Simulation summary

Crystal  Space group  System  Theory  Result
CaRuGe  P4/nmm  -  anisotropic Eliashberg theory in r2SCAN  r2SCAN superconducting critical temperature from the anisotropic Eliashberg equations with any spin–orbit coupling (SOC) correction applied 0.0 K
KLaO2  R-3m  -  r2SCAN shifted to the HSE06 gap  n∞ 1.84; electronic dielectric constant 3.37; real part of the complex refractive index at 589 nm 1.87; static electronic birefringence 0.092; birefringence at 589 nm 0.100; Abbe no. 37
F-43m SiGe(110) deposited on F-43m GaSb(110)  -  -  r2SCAN+rVV10 with HSE06 band edges  valence band lineup (film measured from the substrate) 0.204 eV; conduction band lineup (film measured from the substrate) 0.598 eV
Al4Ir5W (110) surface  P4/mmm  8.2 Å slab  HSE06  vacuum work function 5.05 eV
AgAl4Ba2Ga3  P-4m2  neutral V_Ba defect, Ba-rich conditions  r2SCAN  unrelaxed formation energy E_f 3.46 eV; change in total magnetization 0.0 Bohr magnetons
Pt4Rh (0001) surface  R-3m  11.2 Å slab  HSE06  D(E) averaged from about 0.2 eV below to about 0.2 eV above EF 0.964 states/eV per atom
CFKO3Sr  P-6m2  -  r2SCAN  band-gap shift per unit pressure 55.5 meV/GPa; calculated ∂Eg/∂(ln V) -2.78 eV; calculated V(∂Eg^dir/∂V) -2.78 eV; K 50.0 GPa
beta-MoO4Zn  -  under biaxial strain of -1.5% in the (100) plane  HSE06  frequency of the lowest Γ-point optical mode (negative values denote imaginary frequencies) 88.60 cm-1